DFT results

Q: What does MACE-MPA-0 (machine-learned potential) give for wurtzite SiGe in P63mc?
A: The unit cell volume is 87.48 Å³ and the number of atoms in the cell is 4.

Q: What does r2SCAN give for YTiSbO6 in Pna21?
A: The unit cell volume (36 atoms) is 422.6 Å³ and the volume per atom is 11.74 Å³.

Task: estimate the r2SCAN+D3(BJ) result for SrN3Br in P21/m.
Answer: unit cell volume (10 atoms) 179.5 Å³

Task: estimate the PBE result for RhCd in P63/mmc.
Answer: unit cell volume 82.90 Å³, number of formula units Z 2 and volume per atom 20.72 Å³

Task: estimate the r2SCAN result for V2Si in I422.
Answer: unit cell volume 397.8 Å³, number of formula units Z 10 and volume per atom 13.26 Å³

Q: What does HSE06 give for MgHgSeTe in Cm?
A: The unit cell volume (16 atoms) is 498.1 Å³.

Q: What does Stillinger-Weber (force field) give for CdZn2SeTe2 in I-4m2?
A: The unit cell volume (Z = 2) is 337.5 Å³.

Q: What does r2SCAN+rVV10 give for Ti2SiPTe2 in P-4m2?
A: The unit cell volume is 121.4 Å³ and the number of atoms in the cell is 6.

Q: What does r2SCAN give for NaCuO2 in Cmc21?
A: The unit cell volume (16 atoms) is 188.2 Å³.

Task: estimate the r2SCAN result for Ti5Nb2Au in I4/mmm.
Answer: unit cell volume 272.3 Å³, number of atoms in the cell 16 and volume per atom 17.02 Å³

Task: estimate the r2SCAN result for KTbGeS4 in P21.
Answer: unit cell volume 359.2 Å³ and number of atoms in the cell 14

Task: estimate the r2SCAN result for Ti3Cu2Ga3 in P-62m.
Answer: unit cell volume 119.3 Å³ and number of formula units Z 1

Task: estimate the r2SCAN result for HfTcSb in F-43m.
Answer: unit cell volume (Z = 4) 254.8 Å³

Task: estimate the SevenNet-0+D3(BJ) (machine-learned potential) result for Sb2S3 in C2/m.
Answer: unit cell volume 461.7 Å³, number of formula units Z 4 and volume per atom 23.08 Å³

Q: What does mBEEF give for Hg4BiSb7 in P3m1?
A: The unit cell volume (12 atoms) is 345.8 Å³ and the volume per atom is 28.82 Å³.

Q: What does r2SCAN give for LiHg3 in P63/mmc?
A: The unit cell volume (Z = 2) is 171.8 Å³.

Q: What does r2SCAN give for RbMoO3 in Pm-3m?
A: The unit cell volume is 62.35 Å³, the number of atoms in the cell is 5 and the volume per atom is 12.47 Å³.

Q: What does r2SCAN give for CsCu3STe in Cm?
A: The unit cell volume is 367.7 Å³ and the number of formula units Z is 2.

Q: What does r2SCAN+D4 give for WSBr in F-43m?
A: The unit cell volume (Z = 16) is 989.3 Å³.

Task: estimate the vdW-DF3-opt2 result for Sr6Pb12(OH)4S15Br2 in C2/m.
Answer: unit cell volume (Z = 2) 2080 Å³

Task: estimate the MACE-MPA-0 (machine-learned potential) result for BaSrTiMnO6 in Pmmm.
Answer: unit cell volume (10 atoms) 124.2 Å³

Q: What does EAM (force field) give for WCu in R-3m?
A: The unit cell volume (hexagonal axes) is 90.87 Å³, the number of formula units Z is 3 and the volume per atom is 15.15 Å³.

Task: estimate the PBE result for Ba2MgSi in P4/nmm.
Answer: unit cell volume 294.5 Å³, number of formula units Z 2 and volume per atom 36.81 Å³

Task: estimate the r2SCAN+rVV10 result for MnClF in R-3m.
Answer: unit cell volume (hexagonal axes) 304.2 Å³, number of atoms in the cell 18 and volume per atom 16.90 Å³

Task: estimate the CHGNet 0.3.0 (machine-learned potential) result for tetragonal GeO2.
Answer: unit cell volume (Z = 2) 58.44 Å³ and volume per atom 9.740 Å³

Task: estimate the PET-OMAD-S (machine-learned potential) result for Ba3MgO in Pm-3m.
Answer: unit cell volume 167.1 Å³ and number of atoms in the cell 5

Task: estimate the PBE result for CaCl2 in Fm-3m.
Answer: unit cell volume (Z = 4) 306.2 Å³ and volume per atom 25.52 Å³

Q: What does PBEsol give for YSc3Al4Si4 in Cm?
A: The unit cell volume (Z = 2) is 420.2 Å³.

Q: What does rVV10 give for LaHCl2 in P63/mmc?
A: The unit cell volume is 181.8 Å³ and the number of atoms in the cell is 8.

Task: estimate the PBEsol result for La2Mn2O3Se2 in I4/mmm.
Answer: unit cell volume (Z = 2) 307.9 Å³

Task: estimate the PET-MAD-S 1.6+D3(BJ) (machine-learned potential) result for AsSbI6 in R3.
Answer: unit cell volume (hexagonal axes) 930.8 Å³ and number of atoms in the cell 24

Q: What does PBEsol give for NaAgN2O4 in Fdd2?
A: The unit cell volume (Z = 8) is 894.0 Å³ and the volume per atom is 13.97 Å³.